According to DFT (r2SCAN), SnGaZr₆ in #200 has an average Bader volume per Zr atom of 19.5 Å^3, an average Bader volume per Ga atom of 25.8 Å^3 and an average Bader volume per Sn atom of 29.8 Å^3.
At the DFT (r2SCAN) level, Y₂CaSi₂S₈ in #9 (remark: without LO-TO splitting) shows a highest-frequency Γ mode without LO–TO splitting of 566 cm-1.
At the hybrid DFT (HSE06) level, Mg5ZnTe6 in P-31m (+2% uniaxial strain along [0001]) shows a lowest ω_opt(Γ) (< 0 if imaginary) of 40.89 cm-1.
According to DFT (r2SCAN), Sc₄CSe₂ in #65 has a wavelength of the dip in reflectivity of 500 nm and a reflectance R(λ_dip) of 26 %.
At the hybrid DFT (HSE06) level, Ga₃Te₂S in #8 shows a computed Eg^dir of 1.70 eV and a computed Eg^SOC of 1.34 eV.
At the r²SCAN+rVV10 level, Hg₂BrF₂ in #2 shows a shortest Hg–F distance of 2.21 angstrom and a shortest Hg–Br distance of 2.54 angstrom.
At the DFT (r2SCAN) level, the (100) surface of AuNi₄Tm in #216 (half a plane of Au termination above 2 Ni) shows an electron work function of 4.71 eV.
At the r²SCAN+rVV10 level, Bi₃S₄ in #12 shows a R(450 nm) of 44 %, a R(550 nm) of 38 %, a R(633 nm) of 37 % and a R(650 nm) of 36 %.
According to DFT (LDA), Pd₇Mn in #225 (remark: not the ground state) has a computed band gap Eg of 0.00 eV.
According to hybrid DFT (HSE06), CrRb₃O₃F₃ in #146 has a lowest ω_opt(Γ) (< 0 if imaginary) of 61.20 cm-1.
At the DFT (r2SCAN) level, Zn₇Mg₂La₃ in #166 shows a computed band gap Eg of 0.00 eV.
At the DFT (r2SCAN) level, EuCr2B6 in Immm shows a plasma energy of 2.92 eV, a r.m.s. Fermi speed of 2.84 ×10⁵ m/s, a product of electrical resistivity ρ and carrier mean free path λ of 17.8 ×10⁻¹⁶ Ω m², an ωp,min of 2.65 eV, a max. plasma freq. of 3.07 eV and a best-axis ρλ of 15.1 ×10⁻¹⁶ Ω m².